| compound | symmetry | system | functional | remark | result | experiment |
|---|---|---|---|---|---|---|
| SnSiS3 | P21/c | - | r2SCAN+rVV10 shifted to the HSE06 gap | - | 589 nm refractive index along an indicatrix axis inclined at 41° to a 2.64; refractive index (589 nm, 25° from c) 2.79; refractive index at 589 nm for light polarized along b 2.92 | - |
| BiInTe2 | R3m | - | r2SCAN meta-GGA | doubtful | κ_L,c(300 K) 0.330 W m-1 K-1 | - |
| ZnYNS | R-3m | - | r2SCAN+D3(BJ) | - | softest optical mode frequency at q = 0 (negative if unstable) 55.42 1/cm | - |
| NpCdLi2F8 | I-4 | - | r2SCAN+U | - | net magnetization 0.2 μB/atom | - |
| CuNaKRbF6 | F-43m | - | PBEsol+SOC | - | net magnetization 0.2 μB/atom | - |
| MnAu3Al2 | Cmmm | - | r2SCAN meta-GGA | - | mean Bader atomic volume of manganese 11.4 Å3; mean Bader atomic volume of gold 23.7 Å3; mean Bader atomic volume of aluminum 7.2 Å3 | - |
| Au4AgTi | Pmmm | - | r2SCAN meta-GGA | - | (ρλ)_max (worst transport axis) 15.1 ×10⁻¹⁶ Ω m²; spin polarisation of the current -19 % | - |
| VP2S6 | P1 | - | r2SCAN+rVV10 and HSE06 | - | maximum polar-mode LO frequency ω_LO 620 1/cm | - |
| MnNbGe | P-62m | - | r2SCAN meta-GGA | - | calculated energy band gap 0.0 eV | - |
| InY2B2 | Cmmm | - | r2SCAN meta-GGA | - | C_abs/V of a small sphere in water (400–700 nm) 18 μm²/μm³; C_abs/V of a small sphere in water (700–1350 nm) 6.5 μm²/μm³ | - |
| ε-SnAg3 | Pmmn | - | DFT (PBEsol) | - | softest optical mode frequency at q = 0 (negative if unstable) 67.09 1/cm | - |
| SnMgAg2Te4 | I-4 | - | r2SCAN with spin–orbit coupling | The undoped crystal's own electrons and holes change the coefficient by 10 μV/K or more up to 10¹⁸ per cm³ at 600 K and up to 10¹⁹ at 900 K, and the second set's often at heavier doping and lower temperature too. Those values, of which some even have their sign reversed, hang on the gap, and on giving electrons and holes the same relaxation time. r2SCAN usually makes a gap too narrow. HSE06 gives these bands a gap of 0.89 eV | undoped electrical conductivity over relaxation time at 300 K 5.2e-05 ×10¹⁸ per Ω m s; undoped electrical conductivity over relaxation time at 600 K 0.023 ×10¹⁸ per Ω m s; undoped electrical conductivity over relaxation time at 900 K 0.25 ×10¹⁸ per Ω m s | - |
| Sn2InAlBa4As2 | Pm | - | SCAN | doubtful: it includes the strain energy of another functional's geometry | ΔE_mix vs. P21/m Ba2AlSnAs and P21/m Ba2InSnAs 2.567 meV/atom | - |
| GaAu3Sr2 | Fmmm | - | r2SCAN meta-GGA | - | colour parameter L* 79; a* value -1; CIELAB b* 0.00; C* 1 | - |
| MoCrSr4O8 | C2/m | - | r2SCAN+U | - | atomic volume 14 Å3/atom | - |
| RuTiSr3O7 | I4mm | - | r2SCAN meta-GGA | - | net magnetization 0.2 μB/atom | - |
| BiTaNa2O6 | R3 | pressure: 4 GPa | DFT (PBEsol) | - | softest optical mode frequency at q = 0 (negative if unstable) 43.84 1/cm; mean electronic dielectric constant ε_∞ 5.683; direction-averaged n(0) 2.384; birefringence (n_e − n_o) 0.035 | - |
| K2P | R-3m | - | r2SCAN+rVV10 | - | splitting of the top two valence bands 0.00 eV | - |
| InSnTe | R-3m | at 300 K | r2SCAN+rVV10 | - | median v_g of heat-carrying phonons along the direction of lowest κ 0.93 km s⁻¹; κ-weighted median phonon lifetime for transport along the least conductive direction 120 ps | - |
| CuCo3P4O16 | Pm | - | r2SCAN+U | - | energy above hull (E_hull) 96 meV/atom; theoretical density 3.79 g/cm3 | - |
| MoLiO3 | R3c | - | r2SCAN meta-GGA | - | atomic volume 10 Å3/atom | - |
| C18H16Cl2N2O2 | P-1 | - | r2SCAN+rVV10 | - | atomic volume 10 Å3/atom | - |
| orthorhombic dicalcium germanide | - | vanadium incorporated on the Ca sublattice, Wyck. 4c, x/a = 0.15, y/b = 0.25, z/c = 0.58 | r2SCAN with HSE06 band edges | - | transition level ε(+/0) measured from the VBM 0.16 eV; donor ionization energy (+/0) 0.58 eV; acceptor ionization energy (0/-) 0.59 eV; transition level ε(0/-) measured down from the CBM 0.15 eV | - |
| ferruccite (sodium borofluoride) | - | - | r2SCAN meta-GGA | - | heat capacity per unit mass at constant volume and 298 K 0.973 J g⁻¹ K⁻¹ | - |
| CsCl-type yttrium monoantimonide | - | - | r2SCAN meta-GGA | - | theoretical density 6.37 g/cm3; ΔE vs. competing phases 455 meV/atom; E_coh 4.28 eV/atom; density of states at the Fermi level 0.51 per eV per atom | YSb (Fm-3m): density 5.97 g/cm³ (298 K), cohesive energy 911 kJ/mol (heats of formation) |
| K6O9S2 (111) surface | Fm-3m | - | r2SCAN meta-GGA | - | surface ionization energy 3.6 eV | - |
| C5H5NIBr | P-1 | - | r2SCAN+rVV10 | - | effective mass of electrons at an angle of 8° to [11−1] 1.8 mₑ; effective electron mass at 9° to the a direction 3.0 mₑ; effective mass of electrons at an angle of 7° to [011] 32 mₑ | - |
| Sn2GaRh4Y | R-3m | - | r2SCAN meta-GGA | - | R(450 nm) 47 %; R(550 nm) 45 %; R(633 nm) 48 %; R(650 nm) 50 % | - |
| MnTiSe4 | C2/m | - | PBEsol+SOC | - | net magnetization 0.5 μB/atom | - |
| chalcopyrite FeAgSe2 | - | - | DFT-LDA | - | enthalpy of formation -0.1 eV/atom | - |
| PaRb12O7 | R-3 | - | r2SCAN+rVV10 | - | calculated energy band gap 0.0 eV | - |
| wolframite-type magnesium molybdate | P2/c | Cl(O) center, Wyckoff position 4g (0.28, 0.39, 0.06) | r2SCAN with HSE06 band edges | further charges may be stable | photoluminescence linewidth at 300 K for recombination of a valence-band hole with the defect in charge state 0 0.62 eV | - |